Calculated properties

- monoclinic tantalum telluride (Ta<sub>2</sub>Te<sub>3</sub>) (space group C2/m, No. 12): rev-vdW-DF2 conventional cell volume 525.2 Å³, number of formula units Z 4
- orthorhombic AuCuSn<sub>8</sub> intermetallic (space group C222, No. 21): PET-MAD-S 1.6 (machine-learned potential) volume of the unit cell (Z = 2) 496.0 Å³, volume per atom 24.80 Å³
- GeO2 (space group Pnma): r2SCAN meta-GGA conventional cell volume 121.7 Å³, number of atoms in the cell 12
- triclinic magnesium copper titanium nitride (Mg<sub>3</sub>CuTi<sub>4</sub>N<sub>8</sub>) (space group P1, No. 1): r2SCAN meta-GGA unit cell volume (16 atoms) 180.9 Å³